Task: estimate the DFT-r2SCAN result for Y$_5$As$_4$P (I4/m).
Answer: reflectance (450 nm) 35 %, reflectance (550 nm) 35 %, reflectance (633 nm) 37 % and reflectance (650 nm) 37 %

Q: What does DFT-r2SCAN give for Sc$_4$Ru$_5$In (P4/mmm)?
A: The reflectance (450 nm) is 42 %, the reflectance (550 nm) is 38 %, the reflectance (633 nm) is 36 % and the reflectance (650 nm) is 40 %.

Q: What does DFT-r2SCAN give for LaPt2GeSi (P4/nmm)?
A: The reflectance (450 nm) is 47 %, the reflectance (550 nm) is 42 %, the reflectance (633 nm) is 53 % and the reflectance (650 nm) is 54 %.

Task: estimate the DFT-r2SCAN result for BaRhPd$_2$Ga$_4$ (R$\bar{3}$m).
Answer: reflectance (450 nm) 32 %, reflectance (550 nm) 51 %, reflectance (633 nm) 59 % and reflectance (650 nm) 59 %

Q: What does DFT-r2SCAN give for ScNi$_4$Ge$_2$ (P4$_2$/mnm)?
A: The reflectance (450 nm) is 49 %, the reflectance (550 nm) is 56 %, the reflectance (633 nm) is 61 % and the reflectance (650 nm) is 61 %.

Task: estimate the r2SCAN+rVV10 result for CuAsSe$_2$ (Cm).
Answer: reflectance (450 nm) 40 %, reflectance (550 nm) 37 %, reflectance (633 nm) 36 % and reflectance (650 nm) 36 %

Q: What does DFT-r2SCAN give for NiCuSn (P4$_2$/mmc)?
A: The reflectance (450 nm) is 46 %, the reflectance (550 nm) is 45 %, the reflectance (633 nm) is 44 % and the reflectance (650 nm) is 44 %.

Task: estimate the DFT-r2SCAN result for YNi$_2$Si (Pnma).
Answer: reflectance (450 nm) 49 %, reflectance (550 nm) 56 %, reflectance (633 nm) 59 % and reflectance (650 nm) 59 %

Q: What does DFT-r2SCAN give for IrCuIn$_4$ (I4/mcm)?
A: The reflectance (450 nm) is 46 %, the reflectance (550 nm) is 52 %, the reflectance (633 nm) is 60 % and the reflectance (650 nm) is 60 %.

Task: estimate the DFT-r2SCAN result for BaAgGe (Imm2).
Answer: reflectance (450 nm) 52 %, reflectance (550 nm) 49 %, reflectance (633 nm) 49 % and reflectance (650 nm) 49 %

Q: What does DFT-r2SCAN give for TiTaCuAu (P4mm)?
A: The reflectance (450 nm) is 56 %, the reflectance (550 nm) is 58 %, the reflectance (633 nm) is 55 % and the reflectance (650 nm) is 55 %.

Q: What does r2SCAN+rVV10 give for Sr$_2$AgAuBi$_2$ (P3m1)?
A: The reflectance (450 nm) is 52 %, the reflectance (550 nm) is 61 %, the reflectance (633 nm) is 51 % and the reflectance (650 nm) is 49 %.

Q: What does r2SCAN+rVV10 give for La$_4$P$_3$ (I$\bar{4}$3d)?
A: The reflectance (450 nm) is 30 %, the reflectance (550 nm) is 29 %, the reflectance (633 nm) is 36 % and the reflectance (650 nm) is 36 %.

Task: estimate the DFT-r2SCAN result for Nb$_3$WMo$_4$ (P4/mmm).
Answer: reflectance (450 nm) 58 %, reflectance (550 nm) 53 %, reflectance (633 nm) 57 % and reflectance (650 nm) 59 %

Q: What does DFT-r2SCAN give for MnNi$_5$Sb (P4/mmm)?
A: The reflectance (450 nm) is 57 %, the reflectance (550 nm) is 66 %, the reflectance (633 nm) is 67 % and the reflectance (650 nm) is 67 %.

Task: estimate the DFT-r2SCAN result for Ba2InZrO6 (Fm-3m).
Answer: reflectance (450 nm) 8 %, reflectance (550 nm) 4 %, reflectance (633 nm) 4 % and reflectance (650 nm) 3 %

Q: What does DFT-r2SCAN give for Hf$_3$Au$_2$Al$_4$ (C2/m)?
A: The reflectance (450 nm) is 47 %, the reflectance (550 nm) is 49 %, the reflectance (633 nm) is 52 % and the reflectance (650 nm) is 52 %.

Task: estimate the DFT-r2SCAN result for Hf$_3$PdPt$_2$ZnIn$_2$ (Amm2).
Answer: reflectance (450 nm) 53 %, reflectance (550 nm) 53 %, reflectance (633 nm) 55 % and reflectance (650 nm) 54 %

Task: estimate the DFT-r2SCAN result for L21 Cu$_2$ZrIn.
Answer: reflectance (450 nm) 41 %, reflectance (550 nm) 40 %, reflectance (633 nm) 50 % and reflectance (650 nm) 51 %

Q: What does DFT-r2SCAN give for CaRh6SiP3 (P-6m2)?
A: The reflectance (450 nm) is 52 %, the reflectance (550 nm) is 49 %, the reflectance (633 nm) is 52 % and the reflectance (650 nm) is 52 %.

Task: estimate the DFT-r2SCAN result for MoRu$_5$ (Cm).
Answer: reflectance (450 nm) 68 %, reflectance (550 nm) 68 %, reflectance (633 nm) 67 % and reflectance (650 nm) 67 %

Task: estimate the DFT-r2SCAN result for TiAg$_3$ (P4/nmm).
Answer: reflectance (450 nm) 72 %, reflectance (550 nm) 74 %, reflectance (633 nm) 73 % and reflectance (650 nm) 73 %

Q: What does DFT-r2SCAN give for BaZnGa$_2$Ge (Imm2)?
A: The reflectance (450 nm) is 60 %, the reflectance (550 nm) is 56 %, the reflectance (633 nm) is 53 % and the reflectance (650 nm) is 54 %.

Task: estimate the DFT-r2SCAN result for ScZrFeRu (F$\bar{4}$3m).
Answer: reflectance (450 nm) 48 %, reflectance (550 nm) 50 %, reflectance (633 nm) 52 % and reflectance (650 nm) 52 %

Task: estimate the DFT-r2SCAN result for Sc$_2$NbPd$_9$ (P4/mmm).
Answer: reflectance (450 nm) 61 %, reflectance (550 nm) 57 %, reflectance (633 nm) 61 % and reflectance (650 nm) 62 %

Q: What does DFT-r2SCAN give for LaNiIn (C2/m)?
A: The reflectance (450 nm) is 51 %, the reflectance (550 nm) is 48 %, the reflectance (633 nm) is 52 % and the reflectance (650 nm) is 53 %.

Q: What does DFT-r2SCAN give for LaMgNi$_2$Ge$_2$ (P$\bar{3}$m1)?
A: The reflectance (450 nm) is 41 %, the reflectance (550 nm) is 40 %, the reflectance (633 nm) is 41 % and the reflectance (650 nm) is 43 %.

Q: What does DFT-r2SCAN give for Y$_5$AgAu$_4$ (P4/mmm)?
A: The reflectance (450 nm) is 31 %, the reflectance (550 nm) is 34 %, the reflectance (633 nm) is 52 % and the reflectance (650 nm) is 56 %.

Q: What does r2SCAN+rVV10 give for SnBi3 (Pmmn)?
A: The reflectance (450 nm) is 83 %, the reflectance (550 nm) is 82 %, the reflectance (633 nm) is 80 % and the reflectance (650 nm) is 80 %.

Task: estimate the r2SCAN+rVV10 result for Rb$_2$HgBr (Cmcm).
Answer: reflectance (450 nm) 7 %, reflectance (550 nm) 13 %, reflectance (633 nm) 20 % and reflectance (650 nm) 21 %

Task: estimate the r2SCAN+rVV10 result for Ba6Pb2NF (Fm-3m).
Answer: reflectance (450 nm) 37 %, reflectance (550 nm) 40 %, reflectance (633 nm) 42 % and reflectance (650 nm) 41 %

Task: estimate the DFT-r2SCAN result for Ca$_2$AuGa$_3$ (Fmmm).
Answer: reflectance (450 nm) 45 %, reflectance (550 nm) 65 %, reflectance (633 nm) 65 % and reflectance (650 nm) 65 %